First-principles data

Calculations on CoGaSn (F-43m, No. 216) with r²SCAN yield a rigidity modulus of 46 GPa and a Young modulus of 122 GPa.

Calculations on NiGeP (Pmn2_1, No. 31) with r²SCAN yield a rigidity modulus of 87.9 GPa, a Young modulus of 216 GPa, a lateral contraction ratio ν of 0.23, a theoretical density of 6.23 g/cc, a hydrostatic bulk modulus of 128 GPa and a universal anisotropy index A^U of 1.4.

Calculations on Zr2Ag3 (P4/nmm, No. 129) with r²SCAN yield a rigidity modulus of 46 GPa and a Young modulus of 123 GPa.

Calculations on Pd2AgGa6 (C2/m) with r²SCAN yield a rigidity modulus of 25.3 GPa, a Young modulus of 68.8 GPa, a lateral contraction ratio ν of 0.36, a theoretical density of 8.12 g/cc, a hydrostatic bulk modulus of 69.7 GPa and a universal anisotropy index A^U of 5.8.